Calculated properties

At the DFT-r2SCAN level, tetragonal ZrNiAu in I4mm, #107 shows a shear modulus μ of 56 GPa and a Young modulus of 151 GPa. According to DFT-r2SCAN, tetragonal Y5Pd2Zn in I4/mcm, #140 has a shear modulus μ of 15.3 GPa, a Young modulus of 42.3 GPa, a Poisson ratio of 0.39, a theoretical density of 5.97 g/cm3, a bulk modulus B of 61.3 GPa and an elastic anisotropy (universal index) of 1.2. At the DFT-r2SCAN level, tetragonal Hf4ZnP in I422, #97 shows a shear modulus μ of 82.3 GPa, a Young modulus of 206 GPa, a Poisson ratio of 0.25, a theoretical density of 12.1 g/cm3, a bulk modulus B of 138 GPa and an elastic anisotropy (universal index) of 0.20. At the DFT-r2SCAN level, tetragonal Zr2TiAgN in P4/mmm, #123 shows a shear modulus μ of 84.3 GPa, a Young modulus of 215 GPa, a Poisson ratio of 0.27, a theoretical density of 7.04 g/cm3, a bulk modulus B of 158 GPa and an elastic anisotropy (universal index) of 0.26. At the r2SCAN+U level, triclinic Ca2MgFe(CO3)4 in P-1, #2 shows a shear modulus μ of 35.3 GPa, a Young modulus of 94.8 GPa, a Poisson ratio of 0.34, a theoretical density of 3.08 g/cm3, a bulk modulus B of 95.4 GPa and an elastic anisotropy (universal index) of 3.0. At the DFT-r2SCAN level, tetragonal Sr4ZnIn3 in P4/mmm, #123 shows a shear modulus μ of 19.3 GPa, a Young modulus of 47.7 GPa, a Poisson ratio of 0.23, a theoretical density of 4.85 g/cm3, a bulk modulus B of 29.9 GPa and an elastic anisotropy (universal index) of 1.4. According to DFT-r2SCAN, rhombohedral Y4Ag3Ga in R-3m, #166 has a shear modulus μ of 28.8 GPa, a Young modulus of 76.3 GPa, a Poisson ratio of 0.32, a theoretical density of 6.58 g/cm3, a bulk modulus B of 72.1 GPa and an elastic anisotropy (universal index) of 0.45. According to DFT-r2SCAN, tetragonal ReAu3AlSi in P4/nmm, #129 has a shear modulus μ of 66 GPa and a Young modulus of 176 GPa. According to r2SCAN+U+rVV10, Ti2GeO6 in P42/mnm has a shear modulus μ of 127 GPa and a Young modulus of 324 GPa. At the DFT-r2SCAN level, triclinic Cu2CdZn3Ga2S8 in P1, #1 shows a shear modulus μ of 33 GPa and a Young modulus of 87 GPa. At the DFT-r2SCAN level, tetragonal Hf2Ge in I4/mcm, #140 shows a shear modulus μ of 102 GPa and a Young modulus of 247 GPa. At the DFT-r2SCAN level, Sc3Ni8Cu in R3m shows a shear modulus μ of 72.1 GPa, a Young modulus of 188 GPa, a Poisson ratio of 0.31, a theoretical density of 7.20 g/cm3, a bulk modulus B of 162 GPa and an elastic anisotropy (universal index) of 0.17. At the DFT-r2SCAN level, stannite Ag2CdGeSe4 in I-42m shows a shear modulus μ of 14 GPa and a Young modulus of 39 GPa. At the DFT-PBEsol level, monoclinic Th3B2C3 in P2/m, #10 shows a shear modulus μ of 83 GPa and a Young modulus of 203 GPa. At the DFT-r2SCAN level, monoclinic Ti4Fe2In5 in P2/m, #10 shows a shear modulus μ of 58.7 GPa, a Young modulus of 145 GPa, a Poisson ratio of 0.24, a theoretical density of 7.25 g/cm3, a bulk modulus B of 92.7 GPa and an elastic anisotropy (universal index) of 0.15. At the r2SCAN+rVV10 level, La3HfAs4 in Cmmm shows a shear modulus μ of 51.5 GPa, a Young modulus of 128 GPa, a Poisson ratio of 0.25, a theoretical density of 7.04 g/cm3, a bulk modulus B of 84.7 GPa and an elastic anisotropy (universal index) of 1.0. At the DFT-r2SCAN level, orthorhombic ordered ScSe0.8S0.2 in Immm, #71 shows a shear modulus μ of 47.0 GPa, a Young modulus of 120 GPa, a Poisson ratio of 0.28, a theoretical density of 4.80 g/cm3, a bulk modulus B of 90.9 GPa and an elastic anisotropy (universal index) of 1.7. At the DFT-r2SCAN level, trigonal Mo2Zn9Al3 in P-3m1, #164 shows a shear modulus μ of 60.3 GPa, a Young modulus of 154 GPa, a Poisson ratio of 0.27, a theoretical density of 6.45 g/cm3, a bulk modulus B of 113 GPa and an elastic anisotropy (universal index) of 0.21. According to r2SCAN+rVV10, triclinic C13H10BrNO in P-1, #2 has a shear modulus μ of 7.5 GPa, a Young modulus of 18.9 GPa, a Poisson ratio of 0.26, a theoretical density of 1.77 g/cm3, a bulk modulus B of 12.4 GPa and an elastic anisotropy (universal index) of 2.4. At the DFT-r2SCAN level, PKU-5 (Al4B6O15) shows a shear modulus μ of 80 GPa and a Young modulus of 195 GPa. At the r2SCAN+U level, Sr2MnSn2O8 in C2/m shows a shear modulus μ of 50 GPa and a Young modulus of 131 GPa. At the DFT-r2SCAN level, monoclinic Y2Cu2P3 in C2/m, #12 shows a shear modulus μ of 61.8 GPa, a Young modulus of 155 GPa, a Poisson ratio of 0.25, a theoretical density of 5.26 g/cm3, a bulk modulus B of 103 GPa and an elastic anisotropy (universal index) of 0.29. At the r2SCAN+rVV10 level, monoclinic IrSbS4 in C2/m, #12 shows a shear modulus μ of 31.3 GPa, a Young modulus of 76.0 GPa, a Poisson ratio of 0.22, a theoretical density of 5.87 g/cm3, a bulk modulus B of 26.8 GPa and an elastic anisotropy (universal index) of 6.5. At the DFT-r2SCAN level, orthorhombic Sc6AgGa5 in Cmmm, #65 shows a shear modulus μ of 38.6 GPa, a Young modulus of 101 GPa, a Poisson ratio of 0.30, a theoretical density of 5.31 g/cm3, a bulk modulus B of 85.6 GPa and an elastic anisotropy (universal index) of 3.5.